Crystal & Functional & Remark & Result \\
\hline
Ge–As–Sb–Se glass (6 at.% Ge, 6 at.% As, 13 at.% Sb and 75 at.% Se) & r²SCAN with HSE06's shift & a learned potential made the glass; this method failed a lab check: Tauc gap, between like materials & computed Tauc band gap 1.382 eV \\
SiAlOx glass (Si:Al = 85:15) & r²SCAN with HSE06's shift & a learned potential made the glass & computed Tauc band gap 7.245 eV; real part of the refractive index at 633 nm 1.486 \\
SiLiAlOx glass (Si:Li:Al = 53:29:18) & r²SCAN with HSE06's shift & a learned potential made the glass & computed Tauc band gap 6.641 eV; real part of the refractive index at 633 nm 1.536 \\
BiTaTiOx glass (Bi:Ta:Ti = 53:38:9) & r²SCAN with HSE06's shift & a learned potential made the glass & computed Tauc band gap 3.86 eV; real part of the refractive index at 633 nm 2.302 \\
SiSrTiOx glass (Si:Sr:Ti = 50:30:20) & r²SCAN with HSE06's shift & a learned potential made the glass & computed Tauc band gap 4.702 eV; real part of the refractive index at 633 nm 1.700 \\
Si-Al-O-N glass (cation ratio Si:Al = 71:29, N/(N+O) = 0.39) & r²SCAN with HSE06's shift & a learned potential made the glass & computed Tauc band gap 5.29 eV; real part of the refractive index at 633 nm 1.742 \\
AlTaLaOx glass (Al:Ta:La = 41:32:27) & r²SCAN with HSE06's shift & a learned potential made the glass & computed Tauc band gap 5.224 eV; real part of the refractive index at 633 nm 1.906 \\
amorphous Hf54Ta38Si8 oxide & r²SCAN with HSE06's shift & a learned potential made the glass & computed Tauc band gap 4.993 eV; real part of the refractive index at 633 nm 2.044 \\